We ran r2SCAN+rVV10 on MgHgSn2Sb4 [I-4] and found that its volume of the conventional unit cell is 1647 Å³ and its number of atoms in the cell is 48.